In2TiO5 (Cmcm) by r²SCAN -> E_f -2.34 eV per atom
RbLiRhF6 (P312) by r²SCAN -> E_f -2.41 eV per atom
MnIr3 (Pmmn) by r²SCAN -> E_f -0.20 eV per atom
W2S5O (C2/m) by LDA (remark: doubtful: it includes the strain energy of another functional's geometry) -> E_f -0.50 eV per atom